DFT results

[r²SCAN+rVV10] LiNaTe [Pnma, no. 62]: stiffness matrix element C44 = 21.1 GPa, stiffness matrix element C55 = 17.7 GPa, stiffness matrix element C66 = 15.9 GPa
[r²SCAN+rVV10] Cd4TeSe3 [R3m]: energy above the convex hull = 14 meV per atom, energy of cohesion = 2.65 eV per atom, mass density = 5.66 g cm⁻³, ΔE_f with SOC = -0.656 eV per atom
[r²SCAN+rVV10 with HSE06 band edges] Cmc21 K2S3(110) on P42/mnm TiO2(100): valence band offset of the film with respect to the substrate = 2.09 eV, conduction band offset of the film with respect to the substrate = 1.08 eV
[optB88-vdW] WVNbTaTe8 [Cm, no. 8]: average DOS within approximately ±0.4 eV of the Fermi level = 0.574 states/eV per atom, spin polarization around the Fermi energy = -5.15 %, largest on-site spin moment = 1.138 Bohr magnetons